First-principles data

Task: estimate the DFT-PBEsol result for YNbO4 (space group P-4m2, #115).
Answer: volume of the unit cell 67.64 Å³, number of formula units Z 1 and volume per atom 11.27 Å³

Task: estimate the r2SCAN+U result for NiMoO4 (space group Cmcm).
Answer: cell volume (Z = 4) 304.3 Å³ and volume per atom 12.68 Å³

Q: What does DFT-HSE06 give for ZnTlAlSe2STe (space group P1)?
A: The unit cell volume (Z = 1) is 190.2 Å³ and the volume per atom is 27.17 Å³.

Q: What does B3LYP give for calcite-type VBO3?
A: The cell volume (hexagonal axes) is 274.8 Å³, the number of atoms in the cell is 30 and the volume per atom is 9.160 Å³.

Task: estimate the DFT-PBEsol result for In5As3SO2 (space group Pmm2, #25).
Answer: unit cell volume 286.4 Å³, number of atoms in the cell 11 and volume per atom 26.04 Å³

Q: What does DFT-PBEsol give for D019 Ti3Ga (space group P63/mmc, #194)?
A: The unit-cell volume is 125.8 Å³ and the number of formula units Z is 2.

Q: What does r2SCAN+rVV10 give for Rb3InNp3S8 (space group R-3m, #166)?
A: The unit cell volume (hexagonal axes, 45 atoms) is 1310 Å³.

Task: estimate the DFT-PBEsol result for MoI2 (space group Cmce, #64).
Answer: volume of the conventional unit cell 2552 Å³, number of atoms in the cell 72 and volume per atom 35.45 Å³

Q: What does DFT-r2SCAN give for Lu2BiO2 (space group I4/mmm, #139)?
A: The unit-cell volume (Z = 2) is 189.9 Å³.

Q: What does PET-OMAD-S (machine-learned potential) give for Ag3Bi (space group Pm-3m)?
A: The conventional cell volume (Z = 1) is 78.39 Å³.

Q: What does BEEF-vdW give for Ti2FeCoSb2 (space group R3m, #160)?
A: The cell volume V (hexagonal axes) is 313.8 Å³, the number of formula units Z is 3 and the volume per atom is 17.43 Å³.

Q: What does DFT-PBEsol give for WCo2 (space group Immm, #71)?
A: The unit cell volume is 71.09 Å³ and the number of formula units Z is 2.